DFT results

* hexagonal AgLiF₂ (space group No. 194): DFT (PBEsol) E_f -1.9 eV atom⁻¹
* Ti4MoNi (space group P4/mmm): r2SCAN meta-GGA E_f -0.1 eV atom⁻¹
* santarosaite (copper metaborate): r2SCAN meta-GGA E_f -2.1 eV atom⁻¹
* TiCoIrIn (space group F-43m): r2SCAN meta-GGA E_f -0.5 eV atom⁻¹